r²SCAN gives AgAl₃Ca₂Ga₄ (P4̄m2) a 4d orbital population per Ag atom (occupied states) of 9.7, an Ag 4d-band center vs. E_F (occupied states) of -5.31 eV, a 4s orbital population per Ga atom (occupied states) of 1.1, a Ga 4s-band center vs. E_F (occupied states) of -6.68 eV, a 4p orbital population per Ga atom (occupied states) of 2.5 and a Ga 4p-band center vs. E_F (occupied states) of -3.00 eV. r2SCAN+U predicts that Cu2GaAlO2(AsO4)2 (P21) has a 2p orbital population per O atom (occupied states) of 5.0 and a centroid of the occupied O 2p PDOS (E_VBM = 0) of -2.54 eV. r2SCAN+rVV10 gives Ce₂LaRb₃Te₆ (C2/m) a 4f orbital population per Ce atom (occupied states) of 1.2, a centroid of the occupied Ce 4f PDOS (E_VBM = 0) of -0.15 eV, a 5s orbital population per Te atom (occupied states) of 1.7, a centroid of the occupied Te 5s PDOS (E_VBM = 0) of -10.33 eV, a 5p orbital population per Te atom (occupied states) of 4.8 and a centroid of the occupied Te 5p PDOS (E_VBM = 0) of -1.97 eV. r²SCAN predicts that C₄Sc₅Zr (C2/m) has a 3d orbital population per Sc atom (occupied states) of 1.7, a 4d orbital population per Zr atom (occupied states) of 2.7, a 2p orbital population per C atom (occupied states) of 3.5 and a C 2p-band center vs. E_F (occupied states) of -2.10 eV. r²SCAN predicts that Ag₂Ca₄Sr (P2₁/m) has a 4d orbital population per Ag atom (occupied states) of 9.9 and an Ag 4d-band center vs. E_F (occupied states) of -5.02 eV. r2SCAN+U gives Cl₅KLiPu (C2/c) a 3p orbital population per K atom (occupied states) of 6.0, a centroid of the occupied K 3p PDOS (E_VBM = 0) of -12.77 eV, a 6d orbital population per Pu atom (occupied states) of 1.8, a 5f orbital population per Pu atom (occupied states) of 5.2, a centroid of the occupied Pu 5f PDOS (E_VBM = 0) of -0.55 eV and a 3p orbital population per Cl atom (occupied states) of 5.5. r2SCAN+U gives Ba2Ac2Fe4O11 (Cmmm) a 5f orbital population per Ac atom (occupied states) of 0.4, a centroid of the occupied Ac 5f PDOS (E_VBM = 0) of -2.44 eV, a 2p orbital population per O atom (occupied states) of 5.1 and a centroid of the occupied O 2p PDOS (E_VBM = 0) of -2.28 eV. r²SCAN predicts that HfZr2TiCu2 (P4mm) has a 5d orbital population per Hf atom (occupied states) of 3.2, a Hf 5d-band center vs. E_F (occupied states) of -1.92 eV, a 4d orbital population per Zr atom (occupied states) of 3.2, a Zr 4d-band center vs. E_F (occupied states) of -1.66 eV, a 3d orbital population per Ti atom (occupied states) of 2.9 and a Ti 3d-band center vs. E_F (occupied states) of -1.51 eV. r²SCAN gives La₂NiRhSn₄ (Amm2) a 4d orbital population per Rh atom (occupied states) of 8.5, a Rh 4d-band center vs. E_F (occupied states) of -2.45 eV, a 5s orbital population per Sn atom (occupied states) of 1.3, a Sn 5s-band center vs. E_F (occupied states) of -7.76 eV, a 5p orbital population per Sn atom (occupied states) of 2.7 and a Sn 5p-band center vs. E_F (occupied states) of -2.84 eV. r²SCAN predicts that Al₆Cu₆Li (Immm) has a 3d orbital population per Cu atom (occupied states) of 9.7, a Cu 3d-band center vs. E_F (occupied states) of -3.98 eV, a 3p orbital population per Al atom (occupied states) of 2.5 and an Al 3p-band center vs. E_F (occupied states) of -3.90 eV. r²SCAN predicts that Au3GeSb (C2/m) has a 5s orbital population per Sb atom (occupied states) of 1.8, a Sb 5s-band center vs. E_F (occupied states) of -9.45 eV, a 5p orbital population per Sb atom (occupied states) of 3.4 and a Sb 5p-band center vs. E_F (occupied states) of -3.58 eV. r2SCAN+U predicts that TiP3O9 (Cc) has a 3d orbital population per Ti atom (occupied states) of 2.0, a centroid of the occupied Ti 3d PDOS (E_VBM = 0) of -3.39 eV, a 3p orbital population per P atom (occupied states) of 0.9, a centroid of the occupied P 3p PDOS (E_VBM = 0) of -7.72 eV, a 2p orbital population per O atom (occupied states) of 4.8 and a centroid of the occupied O 2p PDOS (E_VBM = 0) of -5.49 eV.